DFT results

We ran r²SCAN with spin–orbit coupling on electrons in La2GeMoO8 [I-4] and found that its Seebeck coefficient (1e+18 cm⁻³ doping, 300 K) is -690 μV K⁻¹, its Seebeck coefficient (1e+19 cm⁻³ doping, 300 K) is -492 μV K⁻¹, its Seebeck coefficient (1e+20 cm⁻³ doping, 300 K) is -295 μV K⁻¹ and its Seebeck coefficient (1e+21 cm⁻³ doping, 300 K) is -112 μV K⁻¹.